{"formula": "Sn7PbO8", "sg": "Cm, No. 8", "xc": "rev-vdW-DF2", "unit-cell volume [Å³]": 579.2, "number of atoms in the cell": 32, "volume per atom [Å³]": 18.10}
{"formula": "ZrZnIn", "sg": "Cmmm, No. 65", "xc": "r²SCAN", "unit-cell volume (12 atoms) [Å³]": 235.0, "volume per atom [Å³]": 19.58}
{"formula": "LaYCdSe4", "sg": "Imma, No. 74", "xc": "r2SCAN+rVV10", "unit-cell volume [Å³]": 845.6, "number of atoms in the cell": 28}
{"formula": "In2ZrF6", "sg": "P-3m1", "xc": "LDA", "unit-cell volume (9 atoms) [Å³]": 142.2, "volume per atom [Å³]": 15.80}
{"formula": "D022 VNi3", "xc": "PET-OMAD-S (machine-learned potential)", "unit-cell volume (8 atoms) [Å³]": 86.04}
{"formula": "Ta2VSi6", "sg": "C222, No. 21", "xc": "PBE", "unit-cell volume (Z = 2) [Å³]": 254.9}
{"formula": "SnGe3Si8", "sg": "P1, No. 1", "xc": "PET-OMat-S (machine-learned potential)", "unit-cell volume [Å³]": 266.7, "number of formula units Z": 1}
{"formula": "EuRhSi", "sg": "P4/nmm", "xc": "r²SCAN", "unit-cell volume (Z = 2) [Å³]": 123.9}
{"formula": "ordered Fe5Sn0.5Si0.5", "sg": "C2/m, No. 12", "xc": "r²SCAN", "unit-cell volume (24 atoms) [Å³]": 296.1}
{"formula": "Li8PtO6", "sg": "R-3", "xc": "r²SCAN", "unit-cell volume (hexagonal axes, 45 atoms) [Å³]": 376.2}
{"formula": "RbLiTa2O6", "sg": "R32", "xc": "MACE-MPA-0 (machine-learned potential)", "unit-cell volume (hexagonal axes) [Å³]": 383.7, "number of atoms in the cell": 30}
{"formula": "Rh2AgIn", "sg": "P4/mmm", "xc": "HSE03", "unit-cell volume [Å³]": 64.22, "number of atoms in the cell": 4}